1. β-Al1.25In0.25Ga0.5O3/β-Al0.75Ga1.25O3 on β-Ga2O3(−201): a dielectric-dependent hybrid+SOC CBO (β-Al$_{0.75}$Ga$_{1.25}$O$_3$ relative to β-Al$_{1.25}$In$_{0.25}$Ga$_{0.5}$O$_3$) -0.205 eV, computed E$_g$(β-Al$_{1.25}$In$_{0.25}$Ga$_{0.5}$O$_3$) 5.96 eV, computed E$_g$(β-Al$_{0.75}$Ga$_{1.25}$O$_3$) 5.73 eV
2. monoclinic NbVO$_4$ (C2/m): HSE06 largest absolute integrated magnetization in any V atomic sphere 1.49 μ_B
3. monoclinic LiPr$_2$(CN$_2$)$_2$F$_3$ (C2/c): r2SCAN static k value 12
4. triclinic Hg$_2$P$_2$O$_7$·2H$_2$O (P$\bar{1}$), positive charge carriers (holes): HSE06+SOC (remark: The holes are so heavy that they may hop rather than move in bands, which the calculation assumes) S at carrier concentration 1e+18 cm⁻³ and T = 900 K 791 uV/K, S at carrier concentration 1e+19 cm⁻³ and T = 900 K 592 uV/K, S at carrier concentration 1e+20 cm⁻³ and T = 900 K 394 uV/K, S at carrier concentration 1e+21 cm⁻³ and T = 900 K 192 uV/K